First-principles data

| crystal | space group | method | remark | result |
|---|---|---|---|---|
| CuInSbO4 | Imma | PBEsol | - | unit cell volume (Z = 4) 375.5 Å³ |
| VCu2Zn | P4/mmm, No. 123 | r2SCAN | - | conventional cell volume 398.4 Å³; number of formula units Z 8; volume per atom 12.45 Å³ |
| PtSeS | P2/m, No. 10 | r2SCAN+rVV10 | - | conventional cell volume 248.3 Å³; number of formula units Z 4 |
| Nb2Zr2TiN5 | R-3m, No. 166 | MACE-MPA-0 (machine-learned potential) | - | cell volume V (hexagonal axes, Z = 3) 335.4 Å³ |
| Ti6Zn2C | P-62m, No. 189 | r2SCAN | - | unit cell volume (Z = 1) 132.5 Å³ |
| Sr4Au3Sb | I4/mmm, No. 139 | PBEsol | - | volume of the unit cell 446.8 Å³; number of formula units Z 2; volume per atom 27.93 Å³ |
| CdTe | R3m | r2SCAN | - | volume of the unit cell (hexagonal axes) 1058 Å³; number of formula units Z 15; volume per atom 35.28 Å³ |
| LiAg2Ge | Fm-3m, No. 225 | PBE | - | unit-cell volume (Z = 4) 266.1 Å³ |
| CdHgS2 | P3m1 | PBEsol | - | volume of the unit cell 100.7 Å³; number of formula units Z 1 |
| Ba2LaRuO6 | P-1 | r2SCAN | - | cell volume V (10 atoms) 156.8 Å³ |
| C12H12Cl4N2Ni | P-1, No. 2 | rVV10 | - | cell volume (Z = 1) 348.6 Å³ |
| barringerite (Fe2P) | - | PBE0 | - | cell volume V 113.7 Å³; number of formula units Z 3 |
| Mn2N | P6_3/mmc, No. 194 | vdW-DF | - | unit-cell volume 54.85 Å³; number of atoms in the cell 6 |
| Mg2Hg2SSe3 | R3m, No. 160 | PBEsol | - | volume of the unit cell (hexagonal axes) 639.5 Å³; number of formula units Z 3; volume per atom 26.65 Å³ |
| Li2Be2PSb | P4mm, No. 99 | HSE06 | - | unit cell volume 91.97 Å³; number of formula units Z 1 |
| wurtzite ZnS | P6_3mc, No. 186 | r2SCAN | - | cell volume 78.40 Å³; number of formula units Z 2; volume per atom 19.60 Å³ |
| GdNi9As5 | P63/mmc | PBE+U | - | volume of the conventional unit cell (Z = 2) 432.6 Å³ |
| LiCdTaS4 | I-4, No. 82 | r2SCAN | - | unit cell volume (14 atoms) 360.9 Å³ |
| Pb3TiO5 | P2_1, No. 4 | r2SCAN+rVV10 | - | volume of the unit cell 310.1 Å³; number of formula units Z 2 |
| ZrAuIn | F-43m, No. 216 | PET-MAD-S 1.6 (machine-learned potential) | - | conventional cell volume 270.1 Å³; number of atoms in the cell 12 |
| DyPd2Pb | Fm-3m, No. 225 | r2SCAN | - | cell volume V 321.7 Å³; number of atoms in the cell 16; volume per atom 20.11 Å³ |
| ScRhCuAl | F-43m, No. 216 | PBEsol | - | volume of the conventional unit cell (Z = 4) 234.3 Å³; volume per atom 14.64 Å³ |
| Ga2Si | P2/c, No. 13 | r2SCAN | - | cell volume V (Z = 16) 945.1 Å³; volume per atom 19.69 Å³ |
| CaPdBi3 | Amm2, No. 38 | r2SCAN+rVV10 | - | cell volume V 281.6 Å³; number of formula units Z 2 |
| Hf4CN3 | Amm2 | SevenNet-l3i5 (machine-learned potential) | - | unit cell volume 199.4 Å³; number of atoms in the cell 16 |
| TaSbO5 | Cmmm, No. 65 | revPBE | - | unit cell volume (Z = 4) 399.9 Å³; volume per atom 14.28 Å³ |
| Rb3Np3SnS8 | R-3m, No. 166 | r2SCAN+rVV10 | - | conventional cell volume (hexagonal axes, Z = 3) 1329 Å³ |
| MnIr | Cmmm | MACE-MPA-0 (machine-learned potential) | not the ground state | unit cell volume 110.3 Å³; number of atoms in the cell 8 |
| GeSn2N4 | I-42d | PET-MAD-S 1.6 (machine-learned potential) | - | cell volume V (Z = 4) 381.0 Å³ |
| Al2CS | R3m | LDA | - | conventional cell volume (hexagonal axes) 179.9 Å³; number of atoms in the cell 12 |
| ordered CdSe0.5Te0.5 | R3m, No. 160 | Stillinger-Weber (force field) | - | volume of the conventional unit cell (hexagonal axes, 12 atoms) 368.8 Å³ |
| TaNbSe2Te2 | P3m1 | PBE+D3(BJ) | - | unit-cell volume 141.1 Å³; number of formula units Z 1 |